Calculated properties

Task: estimate the HSE06 result for the zirconium titanium silicide ZrTiSi in I4/mmm, no. 139 ((001) in-plane biaxial strain of -1.2%) (remark: without LO-TO splitting).
Answer: highest phonon wavenumber at q = 0 (without LO–TO splitting) 356 cm-1

Task: estimate the r2SCAN+U result for CrGeRuO6 in P42nm.
Answer: formation energy relative to the convex hull 15 meV atom⁻¹ and calculated density 5.96 g/cc